Compound & Symmetry & Functional & Result \\
\hline
oxammite ((NH$_{4}$)$_{2}$C$_{2}$O$_{4}$·H$_{2}$O) & - & HSE06 & calculated smallest direct gap 5.08 eV \\
Cs$_{2}$CdCl$_{2}$F$_{2}$ & I4/mmm, #139 & r2SCAN+rVV10 & calculated smallest direct gap 4.59 eV \\
RbTiO(NO$_{3}$)$_{3}$ & P2$_{1}$, #4 & HSE06 & calculated smallest direct gap 4.51 eV; calculated band gap including spin-orbit coupling 4.50 eV \\
Na3ZnB5O10 & P21/c & HSE06 & calculated smallest direct gap 6.31 eV; calculated band gap including spin-orbit coupling 6.26 eV \\